Simulation summary

compound, space group, case, theory, remark, result
C1 N1 Nb1 Ti1, "P-6m2, no. 187", -, DFT-PBEsol, -, lowest Γ-point phonon frequency excluding acoustic modes (imaginary reported as negative) 119.7 cm^-1; ab-plane electron-phonon resistivity at 300 K 30.80 μΩ cm; phonon-limited electrical resistivity ρc at 300 K 63.34 μΩ cm; electron-phonon interaction constant lambda 0.486; electronic mean free path ℓ at 300 K 3.979 nm
Ba1 Cd2, "Imma, no. 74", "Sr(Ba) defect, 1-in-8 replacement", DFT-r2SCAN, -, a-axis length 5.255 Å; b 8.439 Å; cell length c 8.523 Å; average distance from the dopant site to its 16 nearest neighbors 3.808 Å; lattice volume change on a per-atom basis -1.063 %
CoSbO4, C2/c, -, DFT-r2SCAN, -, magnetization M 0.33 μ_B/atom
TiSi2O6, C2/c, P on Si's site, r2SCAN with HSE06 band edges, -, "spectral width of the emission at T = 300 K (h⁺ capture, initial q = 0) 0.56 eV"
Pna21 BiInO3(010) on F-43m CdS(110), -, -, r2SCAN+rVV10, -, work of separation per unit area 1.15 J/m²; closest atomic contact across the interface 2.20 Å; interface dipole potential -1.08 eV
Pd1 Pt1 Rh1 Zr1, "Pmmm, no. 47", -, optB88-vdW, -, mean atomic volume 16.1 A^3/atom
Br7 Cs4 Ga1, "C2, no. 5", -, r2SCAN+rVV10, -, normalized first moment of the occupied Br 4p projected density of states about the VBM -1.37 eV
BaZn2P2, I4/mmm, -, DFT-HSE06, -, high-frequency dielectric constant 9.72; optical refractive index 3.12; refractive index anisotropy (Δn) 0.189; R (below Eg) 0.265; electronic contribution to the polarizability 18.9 Å³ per formula unit
Mg5Pt4Zn4, I4/m, -, DFT-r2SCAN, -, imaginary part of the interband dielectric function at 3 eV 8.8; imaginary part of the interband dielectric function at 5 eV 4.8
Ca2AcRuO6, Pc, -, DFT-r2SCAN, -, me* (DOS) 11 m_e; 300 K effective density of conduction-band states NC 9.5e+20 cm⁻³; energy of the next same-spin conduction band above the lowest conduction band 0.00 eV; hole effective mass mp* 17 m_e; mh* (DOS) 15 m_e; effective density of states for holes at T = 300 K 1.5e+21 cm⁻³
La1 O4 Sr1 V1, "Cc, no. 9", -, r2SCAN+U, -, V–O nearest-neighbor distance 1.93 Å; La–O nearest-neighbor distance 2.37 Å; Sr–O nearest-neighbor distance 2.42 Å
H2Te2O3F4, Fdd2, -, r2SCAN+rVV10, -, E_hull 0.0 meV atom⁻¹; E_coh per atom 3.64 eV per atom; mass density 4.53 g/cc; DFT+SOC formation energy -1.651 eV per atom
Mg1 Te2 Zn1, "P-4m2, no. 115", "Zn(Mg) defect, at the defect's most favorable μ limit", r2SCAN+rVV10 with HSE06 band edges, -, E_form at the VBM (q = +2) 0.97 eV; E_form at the VBM (q = +1) 0.34 eV; E_form at the VBM (q = 0) -0.01 eV
Ca2Bi, I4/mmm, -, r2SCAN + spin-orbit coupling, "The undoped crystal's own electrons and holes change the coefficient by 10 μV/K or more up to 10¹⁹ per cm³ at 300 K, up to 10²⁰ at 600 K and up to 10²¹ at 900 K, and the second set's often at heavier doping and lower temperature too. Those values, of which some even have their sign reversed, hang on the gap, and on giving electrons and holes the same relaxation time. r2SCAN usually makes a gap too narrow. HSE06 gives these bands a gap of 0.44 eV", intrinsic Seebeck coefficient at 300 K -75 μV K⁻¹; intrinsic Seebeck coefficient at 600 K -93 μV K⁻¹; intrinsic Seebeck coefficient at 900 K -102 μV K⁻¹
c-Si, -, Fᵢ–Pt(Si) center, DFT-HSE06, -, (+/0) charge transition level above the VBM 0.68 eV; donor ionization energy (+/0) 0.46 eV; acceptor ionization energy (0/-) 0.75 eV; (0/-) charge transition level below the CBM 0.39 eV
Pt1 Ta2 Ti1, "Ama2, no. 40", -, DFT-r2SCAN, -, formation energy from the elements -0.58 eV per atom